First-principles data

hexagonal SrAgP (P63/mmc) was studied in AMSET without the carriers' screening of phonons (r2SCAN's bands fitted to HSE06's, with spin-orbit coupling), where its share of polar phonons in the pure crystal's scattering of electrons at 600 K equals 94 %.